First-principles data

[r2SCAN with HSE06 band edges] WMg3N4 [Pmn2_1, #31], antisite W on the Mg sublattice, at (0.25, 0.33, 0.5) on the 4b Wyckoff position: no. of unpaired e⁻ (charge -2) = 0.00
[r2SCAN with HSE06 band edges] ordered Hg0.5Zn0.5S [P-4m2, #115], antisite S on the Hg sublattice: no. of unpaired e⁻ (charge +2) = 0.00, no. of unpaired e⁻ (charge +1) = 1, no. of unpaired e⁻ (charge 0) = 0.00, no. of unpaired e⁻ (charge -2) = 0.00